AgCuNiSn in No. 25 / DFT (PBEsol) / volume of the unit cell: 118.2 Å³ / number of formula units Z: 2
K3Sc(IO3)6 in P-1 / r2SCAN meta-GGA / volume of the unit cell: 466.5 Å³ / number of atoms in the cell: 28
SrCuSn2Se4 in No. 63 / r2SCAN+rVV10 / unit cell volume: 804.2 Å³ / number of atoms in the cell: 32
Nd3RuO7 in Amm2 / r2SCAN meta-GGA / unit-cell volume (Z = 4): 616.0 Å³
CaNd5In3 in No. 189 / r2SCAN meta-GGA / cell volume: 557.8 Å³ / number of atoms in the cell: 18
AgCu3Au4Sn4 in No. 12 / DFT (PBEsol) / cell volume V (Z = 2): 438.7 Å³
Nb3Hg2 in I4/mmm / HSE06 hybrid DFT / volume of the unit cell: 190.7 Å³ / number of atoms in the cell: 10
BeZn3S2Se2 in No. 160 / r2SCAN meta-GGA / unit cell volume (hexagonal axes, Z = 3): 474.1 Å³
In2WBr6 in No. 225 / DFT-LDA / cell volume V: 967.7 Å³ / number of formula units Z: 4
Nb2O5 (niobium(V) oxide) in No. 65 / SevenNet-l3i5 (machine-learned potential) / volume of the unit cell: 202.1 Å³ / number of atoms in the cell: 14
RhSb3 (rhodium triantimonide) in No. 204 / r2SCAN+rVV10 / cell volume: 798.1 Å³ / number of formula units Z: 8
LiCrCl4 in No. 74 / r2SCAN+U / volume of the unit cell (Z = 4): 517.9 Å³ / volume per atom: 21.58 Å³
TaNi3 in No. 221 / r2SCAN meta-GGA / conventional cell volume (4 atoms): 48.51 Å³
Co3NiSi2 in No. 115 / DFT-LDA / unit cell volume (6 atoms): 69.36 Å³
ZnMo2O5 in No. 71 / r2SCAN meta-GGA / unit cell volume: 155.5 Å³ / number of formula units Z: 2
FeCo3Pt4Ni6 in No. 6 / MACE-MPA-0 (machine-learned potential) / unit-cell volume: 179.1 Å³ / number of formula units Z: 1 / volume per atom: 12.79 Å³